Simulation summary

Crystal, Space group, System, Theory, Remark, Result
RhPd2Pt3, P4/mmm, -, r²SCAN, -, calculated band gap Eg 0.00 eV
Y2AuSn2 intermetallic, C2/m, -, r²SCAN, -, "resistivity × MFP, worst axis 32.7 ×10⁻¹⁶ Ω m²; current spin polarisation P 7 %"
film of Pt (100) on perovskite CaSnO3 (010), -, -, r2SCAN+rVV10, this method failed a lab check: work of separation, work of separation 2.05 J m⁻²
Ni5PtCu4Ga2 intermetallic, C2/m, -, MACE-MPA-0 (machine-learned potential), -, bulk modulus B 164 GPa
Cu3VO4 (copper vanadium oxide), I-42m, -, r²SCAN, -, EFG Vzz (V) 0.28 ×10²¹ V/m²; EFG asymmetry parameter η at the V site 0.00; size of the V NMR quadrupolar coupling CQ 0.355 MHz; highest-frequency V NQR line 0.076 MHz; EFG Vzz (O) 0.192 ×10²¹ V/m²; EFG asymmetry parameter η at the O site 0.20
Nb3Si2, P4/mbm, -, r²SCAN, -, mean atoms-in-molecules (AIM) charge on Nb 0.76 e; mean atoms-in-molecules (AIM) charge on Si -1.15 e
In6WO12 (indium tungsten oxide), R-3, 300 K, r²SCAN, -, lattice contribution to the thermal conductivity parallel to a 3.2 W/m-K; phonon thermal conductivity along b 3.2 W/m-K; c-axis lattice thermal conductivity 4.1 W/m-K
ε-FeSi, -, Au at infinite dilution, r²SCAN, it replaces Fe; with a chemical potential of -0.26 eV for the replaced atom, heat of solution with respect to the pure elemental solute 1.64 eV
Ba2HfZrO6 (barium hafnium zirconium oxide), Fm-3m, -, r²SCAN, -, static dielectric constant κ 44.6
Cu3Pd(P2O7)2, P-1, -, HSE, -, calculated Eg^dir 3.51 eV
La2Pt4GaAs3, P-4m2, -, r²SCAN, -, "abs. cross section per particle volume (small sphere in water, 400–700 nm) 16 μm²/μm³; abs. cross section per particle volume (small sphere in water, 700–1350 nm) 8.2 μm²/μm³"
CuCdGaS3, Cm, "Tm on Cd's site, in the growth that favours it most", r2SCAN with HSE06 band edges, -, "defect formation energy ΔHD,q (q = +1, EF = EV) 0.56 eV; defect formation energy ΔHD,q (q = 0, EF = EV) 1.95 eV; defect formation energy ΔHD,q (q = -1, EF = EV) 3.93 eV"
amorphous Ga8Te80S12, -, -, r2SCAN+rVV10, a learned potential made the glass; the alloy has partly unmixed; its conductivities tend to be high, "κ_min (Cahill-Pohl, 300 K) 0.24 W/m-K; Cahill–Pohl κ_min(T → ∞) 0.25 W/m-K; compressional wave velocity 2.26 km/s; transverse speed of sound 1.20 km/s"
La2ScAlO6, P21/c, Sc on La's site, r2SCAN with HSE06 band edges, -, (2+/0) transition level above the valence band 0.67 eV; (2+/0) transition level below the conduction band 5.24 eV; (0/-) acceptor level above the valence band 5.31 eV; (0/-) acceptor level below the conduction band 0.60 eV; (-/2-) double acceptor level above the valence band 5.89 eV
Ba2Ni2ClF7, P21/m, -, r2SCAN+U shifted to the HSE06 gap, -, "E_onset (direct absorption, α = 1/μm) 6.02 eV; calculated absorption onset relative to the band gap 0.21 eV; E_onset (direct absorption, α = 10/μm) 6.28 eV; linear absorption coefficient (direct transitions, 589 nm) 0.00 per μm; photovoltaic efficiency limit of a 0.5 μm film from direct optical transitions 0.0 %"
RhGeTe3, R-3, self-trapped hole (STH), r2SCAN+rVV10, no self-trapped carrier was found, E_trap 0.00 eV
Pb2CdPtO6, Cmmm, -, r²SCAN, -, "resistivity × MFP, worst axis 183 ×10⁻¹⁶ Ω m²; current spin polarisation P -40 %"
BaSr3Ti4O12 (barium strontium titanium oxide), P4/mmm, n-type carriers, r2SCAN + SOC, -, 600 K Seebeck coefficient when doped to 1e+18 carriers per cubic centimeter -707 μV K⁻¹; 600 K Seebeck coefficient when doped to 1e+19 carriers per cubic centimeter -509 μV K⁻¹; 600 K Seebeck coefficient when doped to 1e+20 carriers per cubic centimeter -314 μV K⁻¹; 600 K Seebeck coefficient when doped to 1e+21 carriers per cubic centimeter -137 μV K⁻¹
C18H12CuS12, P-1, +1.5% biaxial strain in the (010) plane, TM, -, density of electronic states g(E) within roughly 0.4 eV on either side of the Fermi level 0.138 states/eV per atom
"film of SrZnF4 (112) on Ge (111), lattice match 2", -, -, r2SCAN+rVV10, -, work of separation 0.948 J m⁻²; minimum interfacial distance 1.84 Å; interfacial dipole shift 0.103 eV
CaMg30NiO32, P4/mmm, -, r2SCAN+U, -, effective hole mass parallel to the ab plane 33 m_e; effective hole mass along the crystallographic c axis 0.70 m_e
Ba2Pd3PtSb4 (barium palladium platinum antimonide), P-4m2, -, r²SCAN, -, Sb 5s PDOS per atom integrated over occupied states 1.7; centre of gravity of the occupied Sb 5s states with respect to the Fermi energy -9.56 eV; Sb 5p PDOS per atom integrated over occupied states 3.7; centre of gravity of the occupied Sb 5p states with respect to the Fermi energy -3.22 eV
MgPdAl3 intermetallic, Pnma, -, r²SCAN, -, elastic tensor component C44 21.4 GPa; elastic tensor component C55 18.6 GPa; elastic tensor component C66 48.2 GPa
TiPd2In intermetallic, P4/mmm, -, GGA-PBEsol, -, "ρab (phonon-limited, 300 K) 39.84 μΩ·cm; phonon-limited resistivity along the c axis at 300 K 52.58 μΩ·cm; electron-phonon coupling strength λ 0.554; average distance an electron travels between collisions at 300 K 5.648 nm"
CdZnSeS, P3m1, -, r²SCAN, -, E_hull 41 meV/atom; cohesion energy 2.84 eV per atom; density 4.99 g/cm³
Ba2MgThS5, Cmc21, -, r2SCAN+rVV10, -, EFG Vzz (Mg) 1.80 ×10²¹ V/m²; EFG asymmetry parameter η at the Mg site 0.28; size of the Mg NMR quadrupolar coupling CQ 8.66 MHz; highest-frequency Mg NQR line 2.56 MHz; EFG Vzz (Th) 16.3 ×10²¹ V/m²; EFG asymmetry parameter η at the Th site 0.68
NaCa2Si3O8(OH), P-1, -, r²SCAN, -, heat of formation -2.94 eV per atom
ZrGe2O6, C2/c, p-type carriers, HSE06 + SOC, -, 600 K Seebeck coefficient when doped to 1e+18 carriers per cubic centimeter 785 μV K⁻¹; 600 K Seebeck coefficient when doped to 1e+19 carriers per cubic centimeter 587 μV K⁻¹; 600 K Seebeck coefficient when doped to 1e+20 carriers per cubic centimeter 389 μV K⁻¹; 600 K Seebeck coefficient when doped to 1e+21 carriers per cubic centimeter 196 μV K⁻¹
P63mc CdSe(10-10) on Fm-3m Li2Se(111), -, -, r2SCAN+rVV10 with HSE06 band edges, -, valence-band offset (CdSe minus Li2Se) 0.359 eV; conduction-band offset (CdSe minus Li2Se) -1.86 eV
2H-WS2, -, V(S)-H(i) associate, HSE, shallow levels aren't counted, maximum stable defect charge q 1 e; lowest stable charge state -1 e
Ba4Ta2WO12, R3m, -, r²SCAN, -, Fröhlich coupling constant α for electrons 3.69; electron polaron stabilization energy 234 meV; mean polar LO phonon energy 61 meV
LaN2 (lanthanum nitride), C2/c, (10-1) face, r²SCAN, -, r2SCAN energy change on adsorption of H2 without dissociation -0.14 eV